Calculated properties

C12H12Cl4CuN2 in P-1 / r2SCAN+D3(BJ) (remark: other calculations of this phase find no net moment) / net magnetisation: 1.00 μB per formula unit
monoclinic Lu4TaC4 in C2/m, #12 / r2SCAN (remark: the magnetic order is undecided) / net magnetic moment: 0.87 μB/formula unit